First-principles data

r²SCAN run on Sr₅CoP₄ (No. 12) finished: volume of the conventional unit cell = 1178 Å³, number of formula units Z = 4
PBEsol run on La2Pt (Pnma) finished: unit-cell volume (Z = 4) = 329.8 Å³
Stillinger-Weber (force field) run on Cd₃Zn₂Se₃STe (No. 8) finished: cell volume V (20 atoms) = 522.2 Å³, volume per atom = 26.11 Å³
HSE06 run on Ruddlesden-Popper Ba₂ZrO₄ (No. 139) finished: unit cell volume = 235.3 Å³, number of atoms in the cell = 14
r²SCAN run on Fe₇InN₂ (No. 225) finished: cell volume V = 456.0 Å³, number of formula units Z = 4
r²SCAN run on BeThO3 (Pm-3m) finished: unit cell volume = 48.30 Å³, number of atoms in the cell = 5
PBEsol run on ScTe₂ (No. 71) finished: volume of the conventional unit cell = 311.1 Å³, number of formula units Z = 4
BEEF-vdW run on Sb₂CrO₂Te₃ (No. 139) finished: cell volume V (Z = 2) = 357.7 Å³, volume per atom = 22.36 Å³
PET-OMAD-S (machine-learned potential) run on ZnTl₂Se₄ (No. 82) finished: cell volume (Z = 2) = 380.4 Å³
r²SCAN run on Pt₃Zn (No. 69) finished: unit cell volume (Z = 4) = 238.0 Å³
PBEsol run on HfGe2O6 (P-31m) finished: unit cell volume (Z = 1) = 93.33 Å³
r2SCAN+rVV10 run on Rb2AgIrCl6 (Fm-3m) finished: cell volume = 999.2 Å³, number of atoms in the cell = 40, volume per atom = 24.98 Å³
PBEsol run on Ta₄CoNi (No. 66) finished: unit cell volume (24 atoms) = 363.0 Å³
SevenNet-0 (machine-learned potential) run on LuZnGa5 (P4/mmm) finished: unit cell volume = 132.7 Å³, number of atoms in the cell = 7
r²SCAN run on BaTiNb₂O₈ (No. 164) finished: cell volume = 203.7 Å³, number of formula units Z = 1
r²SCAN run on Ca3Au8Bi (P3m1) finished: cell volume V = 255.8 Å³, number of formula units Z = 1
r²SCAN run on CaNiCN (P4/nmm) finished: cell volume V (Z = 2) = 87.92 Å³
PBEsol run on Ga₅B₃Sb₈ (No. 160) finished: volume of the unit cell (hexagonal axes, Z = 3) = 1168 Å³
r²SCAN run on Zn₈S₅Se₃ (No. 156) finished: cell volume (16 atoms) = 331.3 Å³
rev-vdW-DF2 run on Tl3BO3 (P-62m) finished: cell volume = 179.0 Å³, number of atoms in the cell = 7
PBE run on NaFe₄BiO₈ (No. 160) (remark: not the ground state) finished: conventional cell volume (hexagonal axes) = 496.4 Å³, number of atoms in the cell = 42, volume per atom = 11.82 Å³
r²SCAN run on Sc₂AsSb (No. 123) finished: unit-cell volume = 92.20 Å³, number of formula units Z = 1
GFN1-xTB (tight binding) run on InGa₅As₆ (No. 146) finished: cell volume V (hexagonal axes, Z = 3) = 869.6 Å³, volume per atom = 24.15 Å³
r²SCAN run on Bi₆O₈F (No. 148) finished: unit cell volume (hexagonal axes) = 766.8 Å³, number of atoms in the cell = 45